DFT results

| Compound | Symmetry | Method | Remark | Result |
|---|---|---|---|---|
| Li2SnF6 | P-31m | TM | - | unit-cell volume 94.77 Å³; number of atoms in the cell 9 |
| CrSe2 | Cmcm | rVV10 | - | cell volume (Z = 4) 237.5 Å³; volume per atom 19.79 Å³ |
| TlScSnCl6 | P312 | r2SCAN+rVV10 | - | cell volume 274.3 Å³; number of formula units Z 1; volume per atom 30.48 Å³ |
| Sc3Se2S2 | C2/m | HSE06 | - | unit-cell volume 295.8 Å³; number of atoms in the cell 14; volume per atom 21.13 Å³ |
| monoclinic Ag₂H₆N₂IBr | Pm | MACE-MPA-0 (machine-learned potential) | - | unit cell volume (Z = 1) 216.8 Å³ |
| hexagonal RbKO₂ | P6̄2m | HSE06 | - | conventional cell volume 236.3 Å³; number of formula units Z 3; volume per atom 19.69 Å³ |
| orthorhombic TiNiGe | Pnma | r²SCAN | - | cell volume V 164.7 Å³; number of formula units Z 4 |
| rhombohedral CdHg₃Zn₃Te₇ | R3m | SG4 | - | unit cell volume (hexagonal axes) 1326 Å³; number of atoms in the cell 42 |
| monoclinic ordered Sr₀.₂₅Ca₀.₇₅Mn₂O₄ | Pm | r2SCAN+U | - | volume of the conventional unit cell (28 atoms) 313.0 Å³ |
| orthorhombic Fe₃O₂Br₅ | Imm2 | r2SCAN+U+rVV10 | - | cell volume (Z = 2) 522.0 Å³ |
| Cs2CaV2O7 | P21/c | r2SCAN+U | - | unit cell volume 886.1 Å³; number of formula units Z 4 |
| trigonal ordered In₀.₅Ga₀.₅Sb | P3m1 | PET-MAD-S 1.6 (machine-learned potential) | - | unit-cell volume 128.0 Å³; number of atoms in the cell 4 |
| monoclinic AlInS₃ | Cc | r²SCAN | - | conventional cell volume 544.0 Å³; number of atoms in the cell 20; volume per atom 27.20 Å³ |
| orthorhombic AuAsTe | Pnma | SevenNet-l3i5 (machine-learned potential) | - | unit cell volume 352.3 Å³; number of formula units Z 4 |
| orthorhombic GaTeCl | Pnma | r2SCAN+rVV10 | - | unit cell volume 359.8 Å³; number of formula units Z 4 |
| monoclinic In₃GaAlSb₅ | Cm | PET-MAD-S 1.6+D3(BJ) (machine-learned potential) | - | unit-cell volume 640.1 Å³; number of formula units Z 2; volume per atom 32.00 Å³ |
| AuHfTiO5 | P-1 | r2SCAN+U | - | unit cell volume 197.0 Å³; number of atoms in the cell 16 |
| rhombohedral B₄PBiSb₂ | R3m | r²SCAN | - | volume of the conventional unit cell (hexagonal axes, 24 atoms) 409.7 Å³; volume per atom 17.07 Å³ |
| orthorhombic YAgSSe | Cmm2 | BEEF-vdW | - | conventional cell volume 380.3 Å³; number of atoms in the cell 16 |
| tetragonal GdYSc₄Al₄ | P4̄2₁m | r²SCAN | - | unit cell volume 454.2 Å³; number of atoms in the cell 20; volume per atom 22.71 Å³ |
| cubic Ti₂RuCu | Fm3̄m | r²SCAN | - | cell volume 229.8 Å³; number of atoms in the cell 16 |
| LaAu2 | Imma | PET-OMAD-S (machine-learned potential) | doubtful: it relaxed to a cell whose proportions differ from the given one's by over 8% | cell volume V (12 atoms) 274.0 Å³; volume per atom 22.83 Å³ |
| monoclinic TiGeTe₆ | C2/m | r2SCAN+rVV10 | - | unit cell volume 953.0 Å³; number of formula units Z 4 |
| rhombohedral TlGaPAs | R3m | PET-OMAD-S (machine-learned potential) | - | unit cell volume (hexagonal axes) 298.8 Å³; number of formula units Z 3 |